Zn₅AuPt₂ (space group I4/mmm) by r²SCAN -> permittivity at 633 nm (ε1) -17, permittivity at 633 nm (ε2) 9.4
Zn₄Nb (space group Imma) by r²SCAN -> permittivity at 633 nm (ε1) 3.1, permittivity at 633 nm (ε2) 19